Crystal	Symmetry	Theory	Result
ZnInGaSe₂STe	P1, triclinic	r²SCAN	cell volume V (Z = 1) 188.6 Å³
Er₃FeSi₃	C2/m, monoclinic	GGA-PBE	unit cell volume 535.9 Å³; number of atoms in the cell 28